Simulation summary

## MgTiCoNi in No. 216
r²SCAN results
spectral reflectance R(λ) at 450 nm: 51 %
spectral reflectance R(λ) at 550 nm: 54 %
spectral reflectance R(λ) at 633 nm: 57 %
spectral reflectance R(λ) at 650 nm: 56 %

## KLiSe2 in I-42d
r2SCAN+rVV10 results
spectral reflectance R(λ) at 450 nm: 11 %
spectral reflectance R(λ) at 550 nm: 8 %
spectral reflectance R(λ) at 633 nm: 53 %
spectral reflectance R(λ) at 650 nm: 56 %